r2SCAN run on BiYO4 (#13) finished: second-order elastic constant C44 = 39.8 GPa, second-order elastic constant C55 = 18.9 GPa, second-order elastic constant C66 = 50.4 GPa, second-order elastic constant C15 = 29.5 GPa, second-order elastic constant C25 = 21.2 GPa, second-order elastic constant C35 = -6.0 GPa
r2SCAN run on SnAgGeO5 (#15) finished: enthalpy of formation = -1.4 eV atom⁻¹
HSE06, on the structure from r2SCAN+rVV10, of the electrons alone, at long wavelengths run on LiBSe2 (I-42d) finished: HSE06-calculated refractive-index anisotropy Δn = 0.006, index of refraction calculated with HSE06 = 2.385
TM run on Au2GeO3 (#9) finished: strong optical absorption onset E_onset at 10 μm⁻¹ = 2.652 eV, reflectance R at λ = 589 nm = 21.71 %, RI at 589 nm = 2.729, optical constant k at λ = 589 nm = 0.197, RI at 193 nm = 1.762, optical constant k at λ = 193 nm = 1.229
HSE06+SOC run on Mo4BiAgO14 (#79), mobile electrons finished: S (600 K, doping 1e+18 cm⁻³) = -711 uV/K, S (600 K, doping 1e+19 cm⁻³) = -512 uV/K, S (600 K, doping 1e+20 cm⁻³) = -315 uV/K, S (600 K, doping 1e+21 cm⁻³) = -123 uV/K
r2SCAN+U run on ScMn2BiO6 (#146) finished: total spin magnetization with SOC = 8.00 μB per formula unit
r2SCAN+rVV10 run on amorphous Si-Mg-O-N (cation ratio Si:Mg = 88:12, N/(N+O) = 0.06) (remark: a learned potential made the glass) finished: material density = 2.460 g cm⁻³, Young modulus = 81.001 GPa, average number of nearest neighbors per cation = 4.047, mean bond length ⟨d⟩ = 1.682 angstrom, formation energy E_f = -2.807 eV atom⁻¹
r2SCAN+rVV10 run on AlAuCaF10 (#143) finished: D_calc = 3.45 g cm⁻³, E_compound − E_competing phases = 117 meV/atom, E_coh = 4.00 eV atom⁻¹
r2SCAN run on Rh2TcTi3 (#123) finished: real part of the dielectric constant at a wavelength of 633 nm = 9.8, imaginary part of the relative permittivity at 633 nm = 26
r2SCAN run on Ni5Se8 (F-43m) finished: R(450 nm) = 49 %, R(550 nm) = 52 %, R(633 nm) = 55 %, R(650 nm) = 55 %
optB88-vdW run on Al3In3P2Sb4 (#156) finished: enthalpy of formation = -0.2 eV atom⁻¹
r2SCAN+U run on Sr2FeHfO6 (P4/mmm) finished: Fe–O nearest-neighbor distance = 1.85 angstrom, Hf–O nearest-neighbor distance = 2.02 angstrom, Sr–O nearest-neighbor distance = 2.72 angstrom
r2SCAN with HSE06 band edges run on alpha-NbO2 (#88), vacant oxygen site (VO), site 16f at 0.12 0.01 0.26, in the growth that favours it most (remark: further charges may be stable; The perfect crystal gains by a distortion that a defect or a carrier set off in another calculation, so it is probably unstable at 0 K, and these numbers are for the undistorted form) finished: defect formation energy at the valence band maximum (q = +2) = 0.65 eV, defect formation energy at the valence band maximum (q = +1) = 1.15 eV, defect formation energy at the valence band maximum (q = 0) = 2.02 eV
r2SCAN+U run on BaNiC2O6 (#148) finished: average net Bader charge per Ba atom = 1.70 e, average net Bader charge per Ni atom = 1.46 e, average net Bader charge per C atom = 2.36 e, average net Bader charge per O atom = -1.31 e
r2SCAN run on SrMo6Se8 (R-3) finished: ωp = 1.05 eV, vF,rms = 1.28 ×10⁵ m/s, electrical resistivity times electron MFP = 68.3 ×10⁻¹⁶ Ω m², ħω_p,min = 1.01 eV, maximum Drude plasma frequency = 1.13 eV, ρλ product along the best axis = 64.2 ×10⁻¹⁶ Ω m²
r2SCAN+rVV10 run on Bi2YTl3Se6 (#12) finished: atomic volume = 29 Å^3/atom
r2SCAN run on ZnAu2Hf (#225) finished: occupation n_5d per Hf atom = 3.4, DOS-weighted average of E − EF over occupied Hf 5d states = -3.02 eV, occupation n_5d per Au atom = 9.6, DOS-weighted average of E − EF over occupied Au 5d states = -5.34 eV, occupation n_3d per Zn atom = 10, DOS-weighted average of E − EF over occupied Zn 3d states = -7.63 eV
r2SCAN run on MgN3O9 (#9) finished: second-order elastic constant C11 = 17.6 GPa, second-order elastic constant C12 = 1.7 GPa, second-order elastic constant C13 = 7.4 GPa, second-order elastic constant C22 = 22.9 GPa, second-order elastic constant C23 = 7.1 GPa, second-order elastic constant C33 = 17.2 GPa
HSE06+BSE run on Cs2GeF2Cl4 (#139), at 1 GPa finished: EB of the lowest-lying direct exciton = 1.692 eV, energy of the first bright exciton = 3.387 eV, n_BSE(589 nm) = 1.744
r2SCAN run on ScSrS2 (#166) finished: atomic volume = 22 Å^3/atom
HSE06+SOC run on GaPO4 (C2221), holes (remark: The holes are so heavy that they may hop rather than move in bands, which the calculation assumes) finished: S (300 K, doping 1e+18 cm⁻³) = 775 uV/K, S (300 K, doping 1e+19 cm⁻³) = 577 uV/K, S (300 K, doping 1e+20 cm⁻³) = 380 uV/K, S (300 K, doping 1e+21 cm⁻³) = 193 uV/K
r2SCAN run on BiSrBaSbO6 (#146) finished: optical dielectric constant = 4.76, ionic permittivity = 25.4, refractive index n = 2.18, optical anisotropy Δn = 0.067, sub-bandgap reflectance = 0.138, optical polarizability = 20.3 Å³ per formula unit
r2SCAN+rVV10 run on film of silver iodide (100) on InGaSb2(001) [zincblende (100)], coincidence cell 4 (remark: not checked against measurements) finished: ΔEv (AgI relative to InGaSb2) = -0.57 eV, ΔEc (AgI relative to InGaSb2) = 1.12 eV
MACE-MPA-0 (machine-learned potential) run on ordered Hf0.5Ti0.5Fe2 (#164) finished: enthalpy of formation = -0.3 eV atom⁻¹